DFT results

According to r²SCAN+rVV10, iron platinum (100) on a scandium disilicate (110) substrate has a minimum distance across the interface d_min of 1.97 angstrom and an interface dipole of 0.41 eV.
At the r²SCAN+rVV10 level, PuCl4 in P2/c shows a conduction-band effective mass of 19.00 m_e.
According to HSE06, Ca2O2Cl2 in C2/m has a calculated minimum direct band gap of 5.28 eV.
At the r2SCAN level, IrRu2YB in P4/mmm shows a density of states at the Fermi level of 0.54 per eV per atom.
At the r2SCAN level, Pt4Pd7Ru in P-3m1 shows a total DOS at the Fermi energy calculated with SOC of 1.48 per eV per atom.
According to r²SCAN+rVV10, TcNaRbCl6 in P-31c has a shortest Tc–Cl distance of 2.36 angstrom, a shortest Na–Cl distance of 2.75 angstrom and a shortest Rb–Cl distance of 3.22 angstrom.
In experiments on Y4CaSi3O13 (P63/m), the refractive index is 1.831 (single crystal, in the basal plane, 300 K, Nd-doped) and the refractive index is 1.816 (single crystal, along c, 300 K, Nd-doped). According to r2SCAN, Y4CaSi3O13 in P6_3 has a n (E ⊥ c) of 1.845 and a n_c of 1.837.
According to r²SCAN+rVV10 with HSE06 band edges, Ir(001) on ScPO4(100) (zircon structure) has an electron Schottky barrier of 2.84 eV.